LaCuGe3 [P2/m] by r2SCAN -> energy cost of the most favourable interchange of two atoms of different species 1.11 eV
Y6Zn23 [Fm-3m] by r2SCAN -> energy cost of the most favourable interchange of two atoms of different species 2.04 eV